DFT results

Within HSE06, IrNaO6Sm2 [P21/c] (remark: 4f moments left out) is found to have a sizes of the largest moments within atomic spheres (Ir) of 0.91 μB and a sizes of the largest moments within atomic spheres (O) of 0.17 μB.
Within HSE06, Ag2AlBaF8 [P-1] is found to have a sizes of the largest moments within atomic spheres (Ag) of 0.30 μB and a sizes of the largest moments within atomic spheres (F) of 0.16 μB.